N-type carriers in reidite (O4SiZr) was studied in r2SCAN with spin–orbit coupling (remark: The electrons are so heavy that they may hop rather than move in bands, which the calculation assumes), where its highest power factor over relaxation time (300 K) equals 16 ×10¹⁰ W/(m K² s), its highest power factor over relaxation time (600 K) equals 18 ×10¹⁰ W/(m K² s) and its highest power factor over relaxation time (900 K) equals 18 ×10¹⁰ W/(m K² s).
N-type carriers in O9P2Ti2 in P-1, triclinic was studied in HSE06 with spin–orbit coupling (remark: The electrons are so heavy that they may hop rather than move in bands, which the calculation assumes), where its highest power factor over relaxation time (300 K) equals 3.3 ×10¹⁰ W/(m K² s), its highest power factor over relaxation time (600 K) equals 5.4 ×10¹⁰ W/(m K² s) and its highest power factor over relaxation time (900 K) equals 6.1 ×10¹⁰ W/(m K² s).
Valence-band holes in wurtzite-derived Mg2N3Sb in Cmc21, orthorhombic was studied in r2SCAN with spin–orbit coupling, where its highest power factor over relaxation time (300 K) equals 10 ×10¹⁰ W/(m K² s), its highest power factor over relaxation time (600 K) equals 29 ×10¹⁰ W/(m K² s) and its highest power factor over relaxation time (900 K) equals 39 ×10¹⁰ W/(m K² s).
Valence-band holes in BF4In in Pnma, orthorhombic was studied in HSE06 with spin–orbit coupling (remark: The holes are so heavy that they may hop rather than move in bands, which the calculation assumes), where its highest power factor over relaxation time (300 K) equals 19 ×10¹⁰ W/(m K² s), its highest power factor over relaxation time (600 K) equals 27 ×10¹⁰ W/(m K² s) and its highest power factor over relaxation time (900 K) equals 31 ×10¹⁰ W/(m K² s).
N-type carriers in antiperovskite CInY3 was studied in r2SCAN with spin–orbit coupling (remark: The undoped crystal's own electrons and holes change the coefficient by 10 μV/K or more up to 10²⁰ per cm³ at 300 K, up to 10²⁰ at 600 K and up to 10²¹ at 900 K, and the second set's often at heavier doping and lower temperature too. Those values hang on the overlap, and on giving electrons and holes the same relaxation time. r2SCAN can close a real gap. HSE06 gives these bands no gap), where its highest power factor over relaxation time (300 K) equals 4.5 ×10¹⁰ W/(m K² s), its highest power factor over relaxation time (600 K) equals 16 ×10¹⁰ W/(m K² s) and its highest power factor over relaxation time (900 K) equals 29 ×10¹⁰ W/(m K² s).
N-type carriers in F3La in Pmmn, orthorhombic was studied in HSE06 with spin–orbit coupling, where its highest power factor over relaxation time (300 K) equals 9.3 ×10¹⁰ W/(m K² s), its highest power factor over relaxation time (600 K) equals 25 ×10¹⁰ W/(m K² s) and its highest power factor over relaxation time (900 K) equals 32 ×10¹⁰ W/(m K² s).
Valence-band holes in Ag2HgS2Se2Sn in C2, monoclinic was studied in r2SCAN with spin–orbit coupling (remark: The undoped crystal's own electrons and holes change the coefficient by 10 μV/K or more up to 10¹⁸ per cm³ at 300 K, up to 10¹⁹ at 600 K and up to 10²⁰ at 900 K, and the second set's often at heavier doping and lower temperature too. Those values, of which some even have their sign reversed, hang on the gap, and on giving electrons and holes the same relaxation time. r2SCAN usually makes a gap too narrow. HSE06 gives these bands a gap of 0.74 eV), where its highest power factor over relaxation time (with a coefficient of at least 100 microvolt per K, 300 K) equals 13 ×10¹⁰ W/(m K² s).
Within HSE06 with spin–orbit coupling, valence-band holes in Sr2PbO4-type Cd2O4Sn is found to have a highest power factor over relaxation time (300 K) of 22 ×10¹⁰ W/(m K² s), a highest power factor over relaxation time (600 K) of 37 ×10¹⁰ W/(m K² s) and a highest power factor over relaxation time (900 K) of 42 ×10¹⁰ W/(m K² s).
Within HSE06 with spin–orbit coupling, valence-band holes in BaGaHSn in P3m1, trigonal is found to have a highest power factor over relaxation time (with a coefficient of at least 100 microvolt per K, 300 K) of 1.8 ×10¹⁰ W/(m K² s), a highest power factor over relaxation time (with a coefficient of at least 100 microvolt per K, 600 K) of 10 ×10¹⁰ W/(m K² s) and a highest power factor over relaxation time (with a coefficient of at least 100 microvolt per K, 900 K) of 24 ×10¹⁰ W/(m K² s).
Within r2SCAN with spin–orbit coupling, n-type carriers in Ba2InLaO5 in Cmc21, orthorhombic is found to have a highest power factor over relaxation time (300 K) of 2.7 ×10¹⁰ W/(m K² s), a highest power factor over relaxation time (600 K) of 7.4 ×10¹⁰ W/(m K² s) and a highest power factor over relaxation time (900 K) of 13 ×10¹⁰ W/(m K² s).
N-type carriers in Cs2F6RbY in Fm-3m, cubic was studied in HSE06 with spin–orbit coupling, where its highest power factor over relaxation time (300 K) equals 2.9 ×10¹⁰ W/(m K² s), its highest power factor over relaxation time (600 K) equals 8.0 ×10¹⁰ W/(m K² s) and its highest power factor over relaxation time (900 K) equals 14 ×10¹⁰ W/(m K² s).
Within r2SCAN with spin–orbit coupling, n-type carriers in AgAu3S2 in R-3m, rhombohedral is found to have a highest power factor over relaxation time (300 K) of 15 ×10¹⁰ W/(m K² s), a highest power factor over relaxation time (600 K) of 47 ×10¹⁰ W/(m K² s) and a highest power factor over relaxation time (900 K) of 82 ×10¹⁰ W/(m K² s).